Calculated properties

According to hybrid DFT (HSE06), CaCdAs (C2/m) has a mean distance from the Cd site to its 4 nearest neighbours of 2.801 Å.